DFT results

Q: What does r2SCAN meta-GGA give for Nb2NiIr5 (Amm2)?
A: The computed energy gap is 0.0 eV.